Simulation summary

1. wolframite-type ScTaO4 (P2/c): r2SCAN cohesive energy with spin-orbit coupling 7.29 eV/atom
2. La₄O₁₉Os₆ (I23): r2SCAN cohesive energy with spin-orbit coupling 6.11 eV/atom